Ag2GeS3 in Cc by HSE06 → cell volume V 542.2 Å³, number of formula units Z 4, volume per atom 22.59 Å³
β-IrTi in Pm-3m by PBE → cell volume V (Z = 1) 30.34 Å³
SrCa2N2 in P-3m1 by PET-MAD-S 1.6 (machine-learned potential) → cell volume V (5 atoms) 92.74 Å³
Ga3AlN4 in P-43m by SevenNet-0+D3(BJ) (machine-learned potential) → cell volume V 89.75 Å³, number of formula units Z 1
CaSc2Pt3 in P4/mmm by optB88-vdW → cell volume V (6 atoms) 114.4 Å³
tetragonal zircon BiVO4 in I41/amd by SevenNet-0 (machine-learned potential) → cell volume V (24 atoms) 357.5 Å³, volume per atom 14.89 Å³
NbMoAg2Al4 in P-4m2 by HSE12s → cell volume V (Z = 1) 127.9 Å³
GdCo2Si2 in I4/mmm by r²SCAN → cell volume V 146.2 Å³, number of formula units Z 2
Ta2NbIr3Ga3 in Ama2 by PBEsol → cell volume V (36 atoms) 548.3 Å³
Co in Cmcm by MACE-MPA-0 (machine-learned potential) → cell volume V 43.46 Å³, number of atoms in the cell 4
ZrNbSi2SbSe in P4/nmm by r²SCAN → cell volume V 221.5 Å³, number of atoms in the cell 12
ordered AlSb0.5As0.5 in R-3m by PBE0 → cell volume V (hexagonal axes, 24 atoms) 641.9 Å³